First-principles data

crystal	symmetry	theory	result
Cs3Ge13Si4	Fd-3m	r2SCAN meta-GGA	unit cell volume 3928 Å³; number of atoms in the cell 160
Ba2SrCoO4	C2/c, No. 15	r2SCAN+U	unit cell volume 564.5 Å³; number of atoms in the cell 32
CaCu2Ge2	I4/mmm, No. 139	DFT-LDA	unit cell volume 164.0 Å³; number of atoms in the cell 10; volume per atom 16.40 Å³
GaAl5P6	Pmm2, No. 25	r2SCAN meta-GGA	unit cell volume (12 atoms) 246.2 Å³; volume per atom 20.51 Å³
LaScTa2O8	C2, No. 5	DFT-LDA	unit cell volume (Z = 2) 284.8 Å³
TiSiO4	Pnc2, No. 30	rMS-RPBEl	unit cell volume (12 atoms) 109.4 Å³; volume per atom 9.117 Å³
ZnSO4·H2O	C2/c, No. 15	r2SCAN+rVV10	unit cell volume (36 atoms) 346.7 Å³
Ca3ZnO4	P63mc	r2SCAN meta-GGA	unit cell volume 216.5 Å³; number of formula units Z 2